First-principles data

crystal  symmetry  theory  remark  magnetic moment [μB/formula unit]
Cu2HgSiSeS3  Pmn2_1  r2SCAN+rVV10  -  0.00
TaMoC  Pnma  r²SCAN  -  0.00
TaNbO4  I4_1/a  HSE06  -  0.00
MnHgSeTe  Cm  PBEsol  -  0.00
Cu2Co3Ni3  P4mm  PBEsol  another spin order may be lower  6.47
Rb2MnCl5Br  I4mm  SCAN+rVV10  other calculations of this phase find no net moment  3.00
WZnAl2  I4/mmm  r2SCAN+rVV10  -  0.00
Mg2Ga2(CN2)5  P-1  r2SCANh  -  0.00
BaMn2NP  Cmcm  r²SCAN  not the ground state; doubtful: it relaxed to a cell whose proportions differ from the given one's by over 8%  9.63
ZnCo4Fe6GeO16  Cm  r2SCAN+U  -  30.00
In16OsNb15O48  R3  r2SCAN+rVV10  -  0.00
RhAuCd2  Fm-3m  r²SCAN  -  0.00